DFT results

crystal	symmetry	system	method	lattice thermal conductivity in its best direction at 300 K by the Boltzmann equation in PBEsol [W/(m K)]	mean lattice thermal conductivity with one isotope of each element at 300 K by the Boltzmann equation in PBEsol [W/(m K)]	share of the heat-carrying phonons' scattering that is by four-phonon collisions at 300 K by the Boltzmann equation in PBEsol [%]	free path beyond which half of the heat is carried at 300 K by the Boltzmann equation in PBEsol [nm]	lattice thermal conductivity along a at 300 K by the Boltzmann equation in PBEsol [W/(m K)]	lattice thermal conductivity along b at 300 K by the Boltzmann equation in PBEsol [W/(m K)]
CuSbTeSe	#62	temperature: 300	PBEsol	1.50	0.91	15.9	10.5	0.74	1.50